First-principles data

Task: estimate the PBEsol+DMFT result for Rh2LaSrN2 in P-4m2.
Answer: γ 5.448 mJ/(mol K²)

Task: estimate the PBEsol+DMFT result for V2Ti2C3N in R-3m.
Answer: γ 10.480 mJ/(mol K²)

Q: What does r²SCAN give for Ni2SrGe2 in P4/nmm?
A: The energy above hull (E_hull) is 40 meV atom⁻¹, the E_coh is 4.25 eV/atom, the DOS at the Fermi level is 0.53 per eV per atom, the Sommerfeld parameter γ from the bare DOS at E_F is 6.20 mJ/(mol K²) and the density is 6.75 g/cm3.

Q: What does r²SCAN give for NaDyS2 in R-3m?
A: The phonon entropy S_ph(50 K) is 11.6 J/(mol K), the phonon entropy S_ph(100 K) is 40.4 J/(mol K), the phonon entropy S_ph(200 K) is 92.0 J/(mol K), the phonon entropy S_ph(298 K) is 127.6 J/(mol K), the phonon entropy S_ph(600 K) is 194.8 J/(mol K) and the phonon entropy S_ph(1000 K) is 245.2 J/(mol K).

Task: estimate the r²SCAN result for Sc6NiAg2 in Amm2.
Answer: energy above hull (E_hull) 68 meV atom⁻¹, E_coh 4.03 eV/atom, DOS at the Fermi level 1.02 per eV per atom, Sommerfeld parameter γ from the bare DOS at E_F 21.69 mJ/(mol K²) and density 4.77 g/cm3

Task: estimate the r²SCAN result for Cu2SrO2 in I41/amd.
Answer: phonon entropy S_ph(50 K) 18.5 J/(mol K), phonon entropy S_ph(100 K) 54.5 J/(mol K), phonon entropy S_ph(200 K) 110.5 J/(mol K), phonon entropy S_ph(298 K) 150.5 J/(mol K), phonon entropy S_ph(600 K) 230.0 J/(mol K) and phonon entropy S_ph(1000 K) 292.0 J/(mol K)

Q: What does PET-OMAD-S (machine-learned potential) give for HgInAsSe in R3m?
A: The lowest ω_opt(Γ) (< 0 if imaginary) is 26.55 cm-1, the coefficient of linear expansion at room temperature averaged over the three principal axes is 5.245 10⁻⁶/K, the Grüneisen parameter at room temperature is 0.577, the constant-pressure heat capacity (Cp) at room temperature is 96.40 J/(mol K) and the entropy at 298.15 K is 178.40 J/(mol K).

When LiBr(H2O) (phase not stated) is measured, the heat capacity is 22.6 cal/(mol K) (278 to 318 K).
Q: What does r²SCAN give for LiBr·H2O in Cmcm?
A: The molar heat capacity at constant volume at 50 K is 23.5 J/(mol K), the molar heat capacity at constant volume at 100 K is 46.5 J/(mol K), the molar heat capacity at constant volume at 200 K is 70.0 J/(mol K), the molar heat capacity at constant volume at 298 K is 82.0 J/(mol K), the molar heat capacity at constant volume at 600 K is 97.0 J/(mol K) and the molar heat capacity at constant volume at 1000 K is 105.5 J/(mol K).